Simulation summary

With AFQMC on cohesion (with the RPA's size correction), we obtain for Na3As-type Li₃P an AFQMC atomization energy per atom of 2.92 eV per atom and a correlation share of E_coh of 39 %. Calculations on Cu₃PS₄ in I-42m, no. 121 with AFQMC on cohesion (with the RPA's size correction) yield an AFQMC atomization energy per atom of 3.71 eV per atom and a correlation share of E_coh of 56 %. With AFQMC on cohesion (with the RPA's size correction), we obtain for NaBa₂AgH₆ in Fm-3m, no. 225 an AFQMC atomization energy per atom of 2.54 eV per atom and a correlation share of E_coh of 34 %. With AFQMC on cohesion (with the RPA's size correction), we obtain for TlInBr2 in R-3m an AFQMC atomization energy per atom of 2.83 eV per atom and a correlation share of E_coh of 41 %.